Simulation summary

formula & symmetry & method & result \\
\hline
Sc$_{2}$Si$_{2}$Te$_{3}$Se$_{2}$S & P1, triclinic & the study of doping limits (r2SCAN+rVV10, against HSE06's band edges) & E$_{F}$ − E$_{V}$ at the p-type doping limit 0.31 eV; n-type doping limit (E$_{CBM}$ − E$_{F}$) -0.33 eV \\
molybdenum sulfoselenide (MoSeS) & P$\bar{6}$m2, hexagonal & the study of doping limits (r2SCAN+rVV10, against HSE06's band edges) & E$_{F}$ − E$_{V}$ at the p-type doping limit -1.50 eV \\
HfTi$_{2}$O$_{6}$ & Pbcn, orthorhombic & the study of doping limits (r2SCAN, against HSE06's band edges) & E$_{F}$ − E$_{V}$ at the p-type doping limit 1.65 eV; n-type doping limit (E$_{CBM}$ − E$_{F}$) 0.13 eV \\
neodymium orthotantalate (NdTaO$_{4}$) & P2/c, monoclinic & the study of doping limits (r2SCAN, against HSE06's band edges) & E$_{F}$ − E$_{V}$ at the p-type doping limit 1.05 eV; n-type doping limit (E$_{CBM}$ − E$_{F}$) 0.15 eV \\